Simulation summary

[r²SCAN+rVV10] WNi8 (I4/mmm): unit cell volume = 194.8 Å³, number of formula units Z = 2
[PET-OMat-S+D3(BJ) (machine-learned potential)] Li₃Cs₂Br₅ (C2/m): cell volume = 606.3 Å³, number of formula units Z = 2, volume per atom = 30.32 Å³
[PW91] ordered SrZn₂.₅Cd₂.₅ (P6̄m2): cell volume V (12 atoms) = 254.7 Å³
[HISS] YP (Cmcm): unit cell volume (8 atoms) = 179.0 Å³, volume per atom = 22.37 Å³
[DFT (r2SCAN)] SnCuNi₂ (P3m1): unit-cell volume = 155.8 Å³, number of atoms in the cell = 12
[DFT (PBEsol)] GaIn₈Ag₃ (C2): cell volume = 546.7 Å³, number of formula units Z = 2, volume per atom = 22.78 Å³
[HSE06+D3(BJ)] C18H16N4O2 (P-1): unit-cell volume = 365.3 Å³, number of formula units Z = 1
[r²SCAN+rVV10] Ba₄PIBr₂ (P2/m): unit cell volume (Z = 1) = 297.8 Å³
[TM] PdS (P42/mmc): unit cell volume (4 atoms) = 74.08 Å³
[PBE+U] NiV₇O₁₂F₄ (Cm): volume of the unit cell (Z = 2) = 524.2 Å³, volume per atom = 10.92 Å³
[DFT (LDA)] Ga₂CO (P6̄m2): unit cell volume = 45.12 Å³, number of atoms in the cell = 4, volume per atom = 11.28 Å³
[r²SCANh] BeZnSe₂ (Pmc2₁): cell volume V = 158.5 Å³, number of formula units Z = 2
[MACE-MPA-0 (machine-learned potential)] Nb₂Hf (P6̄m2): volume of the conventional unit cell (Z = 1) = 58.32 Å³, volume per atom = 19.44 Å³
[Stillinger-Weber (force field)] ordered Cd₀.₅Hg₀.₅Se₀.₅Te₀.₅ (R3m): volume of the conventional unit cell (hexagonal axes) = 370.7 Å³, number of atoms in the cell = 12, volume per atom = 30.89 Å³
[DFT (r2SCAN)] SnRbCl₂I (P2₁/m): conventional cell volume = 369.8 Å³, number of atoms in the cell = 10
[DFT (r2SCAN)] In₂PdMg₃Ho₃H₃ (P6̄2m): unit-cell volume = 214.8 Å³, number of formula units Z = 1
[DFT (r2SCAN)] Nb₂ZrGe₂ (P4/mbm): volume of the conventional unit cell (Z = 2) = 175.2 Å³
[PBE+D3(BJ)] AgCuF4 (P21/c): unit cell volume = 158.0 Å³, number of formula units Z = 2
[DFT (r2SCAN)] SnBaK₂Se₄ (I4̄2m): cell volume V = 503.7 Å³, number of atoms in the cell = 16
[PET-MAD-S 1.6 (machine-learned potential)] ScLiN₂I₂ (P2₁/c): unit cell volume = 340.7 Å³, number of atoms in the cell = 12
[MACE-MPA-0 (machine-learned potential)] CdZnCa₂P₂ (P2/m): volume of the conventional unit cell = 279.5 Å³, number of formula units Z = 2
[DFT (r2SCAN)] ScTaFe2 (P4/mmm): unit cell volume = 57.36 Å³, number of formula units Z = 1
[r²SCAN+rVV10] In₃I₂Cl (I4/mmm): cell volume V (12 atoms) = 452.4 Å³, volume per atom = 37.70 Å³
[HSEsol] NbIn₂₃Sb₈S₄₈ (Pm): cell volume (80 atoms) = 1834 Å³
[hybrid DFT (HSE06)] HfSc₃ (Immm): unit cell volume = 194.6 Å³, number of formula units Z = 2
[SevenNet-0 (machine-learned potential)] ordered Ge₀.₅Sn₀.₅O₂ (P6̄m2): cell volume = 302.3 Å³, number of atoms in the cell = 12
[DFT (r2SCAN)] zirconium orthosilicate (P2): cell volume V = 280.0 Å³, number of atoms in the cell = 18
[hybrid DFT (HSE06)] Cd₄SiS₆ (Cc): cell volume V = 1042 Å³, number of atoms in the cell = 44, volume per atom = 23.68 Å³
[DFT (PBE)] Ta₂HfC₃ (P3̄m1): cell volume V (6 atoms) = 69.82 Å³
[hybrid DFT (HSE06)] Ti₃Ca₂O₈ (C2/m): conventional cell volume (26 atoms) = 318.8 Å³
[DFT (r2SCAN)] La4PdAg3 (Pmm2): conventional cell volume (8 atoms) = 224.1 Å³, volume per atom = 28.02 Å³
[DFT (r2SCAN)] TlPdNa (Fmmm): unit cell volume = 521.3 Å³, number of atoms in the cell = 24